Calculations on Y₇Zn₂H₁₀ in I4/mmm, tetragonal (reaction: release_H2) with the RPA on a reaction (on r2SCAN's orbitals) yield a RPA H₂ release energy of 2.29 eV per molecule.